Simulation summary

Within r2SCAN+rVV10 shifted to the HSE06 gap, K2LiHoCl6 (space group P21/c) (remark: 4f levels left out) is found to have an onset of direct absorption at 1 per μm of 6.92 eV, a theoretical onset above band gap of 0.04 eV, an onset of direct absorption at 10 per μm of 7.00 eV, a direct absorption at 589 nm of 0.00 per μm and an efficiency of an ideal solar cell 0.5 μm thick by direct absorption of 0.0 %.
Within r2SCAN+U, Mo2(PO4)3 (space group P-1, #2) is found to have an elastic constant (C24) of 11.9 GPa, an elastic constant (C25) of -3.3 GPa, an elastic constant (C26) of 4.1 GPa, an elastic constant (C34) of 9.3 GPa, an elastic constant (C35) of -5.0 GPa and an elastic constant (C36) of -2.4 GPa.
Y2IrSi (space group Amm2) was studied in r2SCAN meta-GGA, where its bulk modulus equals 99 GPa.
Within r2SCAN meta-GGA, Sc2PtGa (space group P21/m) is found to have a states at Fermi level with spin-orbit coupling of 0.43 per eV per atom.
intermetallic NbPt6Cu (space group P4/mmm, #123) was studied in r2SCAN meta-GGA, where its colour CIELAB (L*) equals 86, its colour CIELAB (a*) equals -3, its colour CIELAB (b*) equals 2 and its colour CIELAB (C*) equals 3.
Within r2SCAN meta-GGA, intermetallic Zr4PtAl (space group I422, #97) is found to have an elastic constant (C11) of 165 GPa, an elastic constant (C12) of 108 GPa, an elastic constant (C13) of 106 GPa, an elastic constant (C33) of 155 GPa, an elastic constant (C44) of 34.5 GPa and an elastic constant (C66) of 6.5 GPa.
Within G0W0 with spin-orbit coupling, SrPbHfGeO6 (space group F-43m, #216) is found to have a theoretical band gap of 4.9 eV.
Ag6GeSO8 (space group I41/amd, #141) (+1% (001) biaxial strain, out-of-plane dimension fixed) was studied in SevenNet-l3i5 (machine-learned potential), where its energy relative to the unstrained cell equals 1.129 meV/atom and its mean in-plane stress, positive in tension equals 1.200 GPa.
Within SCAN, the yttrium germanide YGe2 (space group Cmcm, #63) is found to have a density of states within about 0.2 eV of the Fermi level of 0.420 states/eV per atom.
Within r2SCAN meta-GGA, intermetallic LaMg6Ga2 (space group P4/mmm, #123) is found to have a permittivity at 633 nm (ε1) of -15 and a permittivity at 633 nm (ε2) of 27.
Within HSE06 hybrid DFT, the (110) surface plane of strontium aluminum oxide Sr2Al2O5 (space group Ima2, #46) (top layer a half layer of Al, then SrO, from the bulk band edges) is found to have a surface electron affinity of 0.0 eV.
Within DFT (PBEsol), Ga3AlPBi3 (space group Amm2) is found to have a lowest optical phonon at the zone centre (negative if imaginary) of 22.36 cm⁻¹.
Within r2SCAN meta-GGA, the barium cadmium rhenium oxide Ba3CdRe2O9 (space group P-3m1, #164) is found to have a mean electron mass of 1.70 electron masses.
Within PET-OMAD-S (machine-learned potential), Ir6SnPb5 (space group R32) is found to have a volume of 20 Å³ per atom.
intermetallic KSrHgBi (space group F-43m, #216) was studied in r2SCAN+rVV10, where its energy of formation equals -0.7 eV per atom.
C2H5N3OS (space group P21/c, #14) was studied in r2SCAN+rVV10 (remark: without LO-TO splitting), where its top optical phonon equals 3536 cm⁻¹.
Within r2SCAN+rVV10, marcasite-type NiSb2 (101)/monoclinic As2Se3 (010) (remark: this method failed a lab check: work of separation) is found to have a work of separation of 0.416 J/m².
M'-terbium orthotantalate was studied in r2SCAN meta-GGA (remark: without LO-TO splitting), where its top optical phonon equals 815 cm⁻¹.
MgNiAs2O7 (space group P21/c) was studied in HSE06 hybrid DFT, where its theoretical band gap equals 4.7 eV.
Within r2SCAN meta-GGA, intermetallic CoIn2Sn (space group Cmcm, #63) is found to have an electrons per atom (filled shells, Sn 5s) of 1.4, a band centre from the Fermi level (filled shells, Sn 5s) of -7.39 eV, an electrons per atom (filled shells, Sn 5p) of 2.5 and a band centre from the Fermi level (filled shells, Sn 5p) of -3.42 eV.
LiBaScSe3 (space group Cmcm) was studied in r2SCAN meta-GGA, where its hole mass (along c) equals 0.26 m_e, its hole mass (along a) equals 0.90 m_e and its hole mass (along b) equals 1.7 m_e.
Within r2SCAN+D3(BJ)-ATM, CdAl4P4Se (space group R3m) is found to have a theoretical smallest direct gap of 2.688 eV.
A Mn atom occupying a Mg lattice site in MgO (magnesium monoxide) was studied in r2SCAN with HSE06 band edges, where its zero phonon line (electron capture at charge +1) equals 3.58 eV, its relaxation energy (electron capture at charge +1) equals 1.59 eV, its mean phonon energy (electron capture at charge +1) equals 73 meV, its lower bound on the Huang Rhys factor (electron capture at charge +1) equals 21.7, its classical barrier to nonradiative capture (electron capture at charge +1) equals 0.63 eV and its emission peak if radiative (electron capture at charge +1) equals 1.99 eV.
Within WC, a neutral Ba vacancy (7-fold site) in intermetallic Ba2AgCu (space group P-1, #2) (supercell size: 32 atoms, reference: pure elements) (remark: doubtful: it includes the strain energy of another functional's geometry) is found to have a defect formation energy of 2.7 eV.